Computed values

| crystal | space group | system | theory | result |
|---|---|---|---|---|
| PdSiY2 | Amm2 | - | r2SCAN | Pd-site V_zz 14.4 ×10²¹ V/m²; EFG asymmetry (Pd) 0.01; Pd NQCC (absolute value) 230 MHz; highest NQR transition frequency for Pd 69.0 MHz; Si-site V_zz 0.79 ×10²¹ V/m²; EFG asymmetry (Si) 0.58 |
| As5P5Sb2 | Pm | 1 + 1 superlattice | PET-OMAD-S (machine-learned potential) | formation enthalpy 0.06 eV atom⁻¹ |
| MgNi4Sn6 | I-42m | - | r2SCAN | bandgap calculated with spin–orbit coupling (SOC) 0.00 eV |
| Ca5H2O6 | P-3m1 | - | r²SCAN+rVV10 shifted to the HSE06 gap | threshold energy for direct absorption of 1 per micrometer 5.80 eV; computed blueshift of the absorption onset from the bandgap 0.16 eV; threshold energy for direct absorption of 10 per micrometer 5.95 eV; α_direct at λ = 589 nm 0.00 per μm; ideal solar cell efficiency η (thickness L = 0.5 μm, direct absorption) 0.0 % |